Within MACE-MPA-0 (machine-learned potential), Ba3SrTa2S9 (P-3m1) is found to have a cell volume (Z = 1) of 413.1 Å³.

Al10Ge2O19 (Pm) was studied in DFT (r2SCAN), where its unit cell volume equals 354.6 Å³ and its number of atoms in the cell equals 31.

BInN2 (R3m) was studied in optB88-vdW, where its cell volume V (hexagonal axes) equals 128.8 Å³, its number of atoms in the cell equals 12 and its volume per atom equals 10.73 Å³.

half-Heusler AsCoZr was studied in DFT (r2SCAN), where its unit cell volume equals 195.5 Å³ and its number of formula units Z equals 4.

In2Ga4AlSb7 (Imm2) was studied in DFT (PBEsol), where its conventional cell volume (Z = 2) equals 850.8 Å³.

CoGaMgO4 (Imma) was studied in PBE+U, where its cell volume V equals 287.0 Å³ and its number of atoms in the cell equals 28.

Within BLYP, SrMg2Sb2 (P-3m1) is found to have a cell volume V (Z = 1) of 159.7 Å³.

CdF6Li2Ni (R3) was studied in r2SCAN+U, where its unit cell volume (hexagonal axes) equals 330.3 Å³, its number of atoms in the cell equals 30 and its volume per atom equals 11.01 Å³.

Cd2HgTe3 (P3m1) was studied in DFT-LDA, where its unit cell volume equals 202.0 Å³, its number of atoms in the cell equals 6 and its volume per atom equals 33.67 Å³.

Within DFT (PBEsol), Co7Ge6Zr4 (Im-3m) is found to have a unit-cell volume of 472.5 Å³, a number of atoms in the cell of 34 and a volume per atom of 13.90 Å³.

Within EAM (force field), Al3Co3Ti2 (P-4m2) is found to have a unit cell volume of 117.6 Å³ and a number of formula units Z of 1.

α-gallium orthophosphate was studied in DFT (PBE), where its cell volume equals 244.7 Å³, its number of formula units Z equals 3 and its volume per atom equals 13.59 Å³.

Within HISS, LiCuInAlSe4 (I-4) is found to have a conventional cell volume of 377.8 Å³ and a number of atoms in the cell of 16.

GeS4Sb2 (R-3m) was studied in rev-vdW-DF2, where its cell volume (hexagonal axes) equals 470.7 Å³ and its number of formula units Z equals 3.

TlFeH6 (R-3) was studied in DFT (PBEsol) (remark: not the ground state), where its cell volume V (hexagonal axes) equals 199.1 Å³ and its number of atoms in the cell equals 24.

Within r2SCAN+rVV10, OSeTe (P-1) is found to have a unit-cell volume of 1632 Å³, a number of atoms in the cell of 72 and a volume per atom of 22.67 Å³.

Ag2H5Na3 (C2/m) was studied in PET-MAD-S 1.6 (machine-learned potential), where its unit cell volume (20 atoms) equals 323.9 Å³.

Al4MoPt2W (Pmmm) was studied in hybrid DFT (HSE06), where its volume of the conventional unit cell equals 118.6 Å³, its number of formula units Z equals 1 and its volume per atom equals 14.83 Å³.

AuIn2Zr (P4/mmm) was studied in DFT-LDA, where its unit cell volume equals 78.27 Å³ and its number of formula units Z equals 1.

BaF3Fr (R3c) was studied in PET-MAD-S 1.6 (machine-learned potential), where its conventional cell volume (hexagonal axes) equals 777.2 Å³, its number of formula units Z equals 6 and its volume per atom equals 25.91 Å³.

Within r2SCAN+U, C2FeO6Zn (R-3) is found to have a unit cell volume (hexagonal axes, 30 atoms) of 287.1 Å³.

Within DFT (PBE), Ti2NbMoSi8 (Pmm2) is found to have a unit cell volume (12 atoms) of 174.1 Å³.

Within DFT (r2SCAN), C4Ge3Si (Cm) is found to have a conventional cell volume (48 atoms) of 552.7 Å³.

As2CaCd3N2Zn2 (Pm) was studied in DFT (r2SCAN), where its unit-cell volume (Z = 1) equals 182.4 Å³ and its volume per atom equals 18.24 Å³.

MgNaSb2Y (P3m1) was studied in r2SCAN+rVV10, where its unit-cell volume equals 141.1 Å³, its number of atoms in the cell equals 5 and its volume per atom equals 28.22 Å³.

Within DFT (r2SCAN), AgGaLa2 (Fm-3m) is found to have a unit cell volume (Z = 4) of 440.8 Å³ and a volume per atom of 27.55 Å³.

Cu3In (P-6m2) was studied in hybrid DFT (HSE06), where its unit cell volume (Z = 1) equals 60.50 Å³.

cubic gallium(III) nitride was studied in DFT (r2SCAN), where its volume of the unit cell (Z = 4) equals 91.36 Å³ and its volume per atom equals 11.42 Å³.

Eu (europium) (P63/mmc) was studied in PBEsol+U, where its cell volume (2 atoms) equals 87.79 Å³.

Within SevenNet-0 (machine-learned potential), NbW5 (P-1) is found to have a volume of the unit cell (Z = 1) of 98.77 Å³.

Within DFT (r2SCAN), K2YO6I (Fm-3m) is found to have a conventional cell volume (40 atoms) of 556.7 Å³ and a volume per atom of 13.92 Å³.

Within r2SCAN+rVV10, Zr4TiTe4 (I4/m) is found to have a volume of the unit cell of 440.1 Å³ and a number of atoms in the cell of 18.